MgS in R3m; r2SCAN; electron Frohlich coupling 0.897; electron polaron binding 49 meV; electron polaron mass 0.33 m_e; mean longitudinal polar phonon 54 meV
PaTcH5 in Immm; r2SCAN; mean Bader charge (Pa) 2.08 e; mean Bader charge (Tc) 0.20 e; mean Bader charge (H) -0.46 e
quartz (silica) in P3_221, #154, Bi dopant on a Si site, under the most favorable growth conditions for the defect; r2SCAN with HSE06 band edges; formation energy with Fermi level at valence band top (charge 0) 2.92 eV; formation energy with Fermi level at valence band top (charge -1) 6.82 eV
CrMoSe4 in P-6m2; r2SCAN+rVV10; volume 20.6 Å³ per atom
C8H5FN4 in P-1, #2, at 3 GPa; HSE06+D3(BJ); calculated smallest direct gap 3.818 eV
Nd-Ni-Sn compound NdNiSn in Pnma, #62; r2SCAN; resistivity times mean free path along worst axis 27.7 ×10⁻¹⁶ Ω m²
chalcopyrite lithium aluminum telluride, Al vacancy defect; r2SCAN+rVV10 with HSE06 band edges; unpaired electrons (charge -2) 1; unpaired electrons (charge -3) 0.00
lead tin sulfide PbSnS2 in Amm2, #38, (001) in-plane biaxial strain of +0.5%; LDA; volume 23.5 Å³ per atom
Rh-Ag-Au-Zn compound RhAg12Au7Zn8 in R3m, #160, (01-15) facet; r2SCAN; surface energy 0.91 J/m²
a-(Al2O3)0.258(CaO)0.34(GeO2)0.264(SiO2)0.138; r2SCAN with HSE06's shift (remark: a learned potential made the glass); calculated Tauc gap 5.061 eV; refractive index at 633 nm 1.684
BaScO(AsO4) in C2/c, #15; r2SCAN shifted to the HSE06 gap; refractive index at 589 nm (nearly perpendicular to the bc plane) 1.78; refractive index at 589 nm (along b) 1.84; refractive index at 589 nm (at 6° from c) 1.92
Li2TeF6 in P-31m, #162; r2SCAN; bulk modulus 62 GPa
Zr2AuZn6 in P-3m1; r2SCAN; resistivity times mean free path along worst axis 13.8 ×10⁻¹⁶ Ω m²
barium selenide Ba6Se5 in C2/m, #12; r2SCAN+rVV10; shear modulus 18.9 GPa; Young's modulus 47.4 GPa; Poisson ratio 0.25; density 4.73 g/cm³; hydrostatic bulk modulus 32.0 GPa; universal anisotropy index 1.0
Im-3m W(110) on R-3m KTbS2(0001); r2SCAN+rVV10 with HSE06 band edges (remark: this method failed a lab check: a barrier's change between two metals on one substrate; 4f levels left out); electron barrier 2.89 eV; hole barrier 0.26 eV
triclinic silver dimolybdate, Ag vacancy defect, Wyckoff 2i, x = 0.21, y = 0.21, z = 0.23, at equilibrium with the decomposition phases; r2SCAN with HSE06 band edges (remark: further charges may be stable); formation energy with Fermi level at valence band top (charge 0) 1.38 eV; formation energy with Fermi level at valence band top (charge -1) 1.94 eV
TiGe2(010) (Fddd) grown on ZrS2(0001) (P-3m1); r2SCAN+rVV10 (remark: this method failed a lab check: work of separation); work of separation 0.41 J/m²
H5NBr2 in Imm2, #44, in the unit cell of H5NCl2; PBEsol+D3(BJ); lowest optical phonon at the zone centre (negative if imaginary) 66.56 cm⁻¹
titanium niobium antimonide TiNb5Sb2 in P-4m2, #115; r2SCAN; field gradient Vzz (Ti) -1.35 ×10²¹ V/m²; field gradient's asymmetry (Ti) 0.00; quadrupole coupling size (Ti) 8.07 MHz; highest NQR line (Ti) 1.73 MHz; field gradient Vzz (Sb) -1.12 ×10²¹ V/m²; field gradient's asymmetry (Sb) 0.20
magnesium zinc molybdenum nitride Mg2ZnMoN4 in I-42m, #121, T = 300 K; r2SCAN; cubic forces at classical thermal displacements percent of harmonic 15; four phonon percent of heat carrying phonons scattering 4; tunnelling percent of conductivity 1
a-(Al2O3)0.587(HfO2)0.413; r2SCAN (remark: a learned potential made the glass); static dielectric constant 10.788
Pu(BH4)2 in R-3m, #166; r2SCAN (remark: may be too low, without LO-TO splitting); highest phonon frequency 2579 cm-1
magnesium mercury sulfide MgHg2S3 in Imm2, #44, S on the Hg site; r2SCAN+rVV10 with HSE06 band edges (remark: further charges may be stable); unpaired electrons (charge +2) 0.00; unpaired electrons (charge +1) 1; unpaired electrons (charge 0) 0.00
titanium copper gallium carbide Ti4CuGaC2 in P-6m2, #187; r2SCAN; formation energy -0.65 eV per atom